Simulation summary

Compound; Symmetry; Method; Result
Yb2SrO4; Pnma; r2SCAN; "electron effective mass me* along the b direction 16 m_0; effective electron mass in the a direction 37 m_0"
VNbBa2O6; I4/mmm; r2SCAN+U; me* in the ab plane 0.44 m_0
Na4SbO5; I4; r2SCAN; "me* in the ab plane 2.0 m_0; electron effective mass along [001] 14 m_0"
Mo3WTe4Se4; P3m1; r2SCAN+rVV10; me* in the ab plane 0.47 m_0
HfCe2Ca3P6; C2/m; r2SCAN; "electron effective mass at 16° from the normal to the ab plane 2.1 m_0; electron effective mass me* along the b direction 3.1 m_0; electron mass 16° off the a-axis 3.8 m_0"
NaAtO3; Pnma; r2SCAN; "electron effective mass me* along the b direction 1.0 m_0; effective electron mass in the a direction 1.6 m_0; electron effective mass along [001] 2.0 m_0"
Pu2TlLiS4; Cmcm; r2SCAN; "effective electron mass in the a direction 2.2 m_0; electron effective mass along [001] 14 m_0"
PbAg2BaF8; I-4; r2SCAN; "me* in the ab plane 0.62 m_0; electron effective mass along [001] 0.57 m_0"
SmPmRb2Te4; P2/m; r2SCAN+rVV10; "electron effective mass at 2° from the normal to the ab plane 0.73 m_0; electron effective mass perpendicular to that direction 0.43 m_0"
glaserite-type Ru2NaRb3O8; -; r2SCAN; "me* in the ab plane 9.3 m_0; electron effective mass along [001] 9.3 m_0"
AgOCN; P21/m; r2SCAN+rVV10; "effective mass mn* for electrons 27° away from the c axis 0.92 m_0; me* at 27° from the (100) plane normal 2.1 m_0; electron effective mass me* along the b direction 3.2 m_0"
Al3LaCaO7; P21; r2SCAN; "electron effective mass along an axis tilted 22 degrees from [101] 0.53 m_0; electron effective mass me* along the b direction 0.57 m_0; me* along [10−1] 0.60 m_0"
HgMoS2O8; R-3; r2SCAN+U; me* in the ab plane 2.2 m_0
LaPO4; Cmcm; r2SCAN; "electron effective mass along [001] 12 m_0; electron effective mass me* along the b direction 40 m_0"
NiPbIO6; P312; r2SCAN; "me* in the ab plane 2.0 m_0; electron effective mass along [001] 2.2 m_0"
ULaSe4; C2/m; r2SCAN+rVV10; "electron effective mass me* along the b direction 3.5 m_0; electron mass 19° off the a-axis 14 m_0; electron effective mass at 19° from the normal to the ab plane 25 m_0"
Tl2NaRbBr4; P2/m; r2SCAN+rVV10; "electron effective mass along an axis tilted 15 degrees from [101] 0.48 m_0; electron effective mass me* along the b direction 0.61 m_0; electron effective mass along an axis tilted 15 degrees from [10−1] 0.89 m_0"
Ho3Na3TeS8; R-3m; r2SCAN; "me* in the ab plane 0.39 m_0; electron effective mass along [001] 0.98 m_0"
Mn7P6O24; P-1; r2SCAN+U; "electron mass 4° off the a-axis 0.95 m_0; electron effective mass at 17° from the normal to the ab plane 3.3 m_0; me* at 2° from the (010) plane normal 37 m_0"
CdRb2CsH5; I4/mcm; r2SCAN; "me* in the ab plane 0.66 m_0; electron effective mass along [001] 0.59 m_0"
Na2Au2P2S6; C2; r2SCAN; "electron effective mass me* along the b direction 0.22 m_0; effective mass mn* for electrons 2° away from the c axis 0.43 m_0; me* at 2° from the (100) plane normal 2.3 m_0"
NpNa2Cs2S4; C2/m; r2SCAN+rVV10; "electron effective mass me* along the b direction 3.2 m_0; electron effective mass at 19° from the normal to the ab plane 32 m_0"
C4H6N2O4; P-1; r2SCAN+rVV10; "electron effective mass along an axis tilted 13 degrees from [101] 3.3 m_0; electron effective mass along an axis tilted 14 degrees from [10−1] 5.5 m_0; me* at 9° from the (010) plane normal 19 m_0"
CrLiO3F; C2/m; r2SCAN; "electron effective mass along an axis tilted 14 degrees from [101] 3.5 m_0; electron effective mass me* along the b direction 3.6 m_0; electron effective mass along an axis tilted 16 degrees from [10−1] 4.5 m_0"